Calculated properties

Within WC, simple cubic Si is found to have a unit cell volume of 16.08 Å³ and a number of atoms in the cell of 1.

C40 TaSi<sub>2</sub> was studied in DFT-PBEsol, where its unit cell volume equals 128.7 Å³ and its number of formula units Z equals 3.

TaMo<sub>2</sub>B<sub>2</sub> (#127) was studied in PET-OMat-S (machine-learned potential), where its unit cell volume equals 119.0 Å³, its number of atoms in the cell equals 10 and its volume per atom equals 11.90 Å³.

CuAgI<sub>2</sub> (#115) was studied in DFT-PBEsol, where its unit cell volume (4 atoms) equals 118.6 Å³ and its volume per atom equals 29.66 Å³.

ScO (#194) was studied in DFT-PBEsol, where its unit cell volume (Z = 2) equals 43.26 Å³ and its volume per atom equals 10.82 Å³.

Within DFT-PBE, RhIrO4 (Cmmm) is found to have a unit cell volume (Z = 2) of 129.8 Å³.

Ni<sub>3</sub>Cu<sub>3</sub>Sn<sub>2</sub> (#6) was studied in DFT-PBE, where its unit cell volume (Z = 1) equals 109.5 Å³.

K<sub>2</sub>C<sub>2</sub>O<sub>4</sub> (#55) was studied in DFT (r2SCAN), where its unit cell volume equals 226.9 Å³ and its number of formula units Z equals 2.

Within hybrid DFT (HSE06), Y<sub>2</sub>Mo<sub>3</sub>O<sub>12</sub> (#32) is found to have a unit cell volume (68 atoms) of 1146 Å³ and a volume per atom of 16.86 Å³.

Mg(ClO<sub>4</sub>)<sub>2</sub> (#119) was studied in r²SCAN+rVV10, where its unit cell volume (Z = 2) equals 251.2 Å³.

Within hybrid DFT (HSE06), Zn<sub>6</sub>SSe<sub>2</sub>Te<sub>3</sub> (#39) is found to have a unit cell volume (Z = 4) of 1220 Å³.

AgZr6N4 (Cmcm) was studied in DFT (r2SCAN), where its unit cell volume (Z = 4) equals 642.0 Å³.

RbIrS<sub>2</sub> (#194) was studied in SCAN, where its unit cell volume equals 166.2 Å³ and its number of formula units Z equals 2.

Hg4Te3Se (P-43m) was studied in DFT-PBE, where its unit cell volume (8 atoms) equals 283.3 Å³.

Within DFT-PBEsol, Rb2TeSe2 (Cmc21) is found to have a unit cell volume of 664.0 Å³ and a number of formula units Z of 4.

TiTa<sub>3</sub>C (#11) was studied in DFT (r2SCAN), where its unit cell volume equals 308.2 Å³ and its number of formula units Z equals 4.

Mg5S4Se (I4/mmm) was studied in PET-OMAD-S (machine-learned potential), where its unit cell volume equals 359.5 Å³, its number of formula units Z equals 2 and its volume per atom equals 17.98 Å³.

Ti<sub>4</sub>RhPd (#123) was studied in DFT (r2SCAN), where its unit cell volume equals 93.42 Å³, its number of atoms in the cell equals 6 and its volume per atom equals 15.57 Å³.

Within rVV10, TaSn<sub>2</sub>S<sub>4</sub>Se<sub>2</sub> (#12) is found to have a unit cell volume of 435.3 Å³ and a number of atoms in the cell of 18.

TaWNbRu (F-43m) was studied in MACE-MPA-0 (machine-learned potential), where its unit cell volume equals 261.7 Å³, its number of atoms in the cell equals 16 and its volume per atom equals 16.36 Å³.

Ba<sub>2</sub>Sn (#62) was studied in r²SCAN+rVV10, where its unit cell volume equals 518.6 Å³ and its number of atoms in the cell equals 12.

KCO<sub>2</sub>F (#33) was studied in PBE0, where its unit cell volume (20 atoms) equals 330.4 Å³.

SrAlGaSe4 (Ama2) was studied in DFT (r2SCAN), where its unit cell volume (Z = 4) equals 760.1 Å³.

Within r²SCAN+rVV10, ScZr<sub>2</sub>NbFe<sub>8</sub> (#160) is found to have a unit cell volume (hexagonal axes) of 516.2 Å³, a number of formula units Z of 3 and a volume per atom of 14.34 Å³.